Simulation summary

[r²SCAN] BaAu5Si2 (Immm): heat of formation = -0.37 eV atom⁻¹
[r²SCAN+U] triclinic KNaFeSi4O10 (P-1, triclinic): heat of formation = -2.80 eV atom⁻¹
[r²SCAN] monoclinic Nb2AuZn (P21/m, monoclinic): heat of formation = -0.10 eV atom⁻¹
[LDA] tetragonal FeMoO4Cl (P4/nmm, tetragonal) (remark: doubtful: it includes the strain energy of another functional's geometry): heat of formation = -1.67 eV atom⁻¹
[GGA-PBEsol] MoFe7 (P-6m2): heat of formation = 0.01 eV atom⁻¹
[HSE06+D3(BJ)] ZnSbI (Cmcm): heat of formation = -0.49 eV atom⁻¹
[PET-OMat-S (machine-learned potential)] tetragonal Fe2Pt3Co (P4/mmm, tetragonal): heat of formation = -0.19 eV atom⁻¹
[mBEEF] orthorhombic Ba2HfS4 (Pbam, orthorhombic) (remark: doubtful: it includes the strain energy of another functional's geometry): heat of formation = -2.10 eV atom⁻¹
[r²SCAN] Zr8NiPtAl2 (P422): heat of formation = -0.46 eV atom⁻¹
[r²SCAN] La20Cu9O40 (P-1): heat of formation = -2.87 eV atom⁻¹
[r²SCAN+rVV10] orthorhombic Mg2SnSe4 (Cmmm, orthorhombic): heat of formation = -1.03 eV atom⁻¹
[OFR2] Na3As-type Na3Sb: heat of formation = -0.50 eV atom⁻¹ [lab value: formation enthalpy -227 kJ/mol, or -0.588 eV/atom (hexagonal, 298 K)]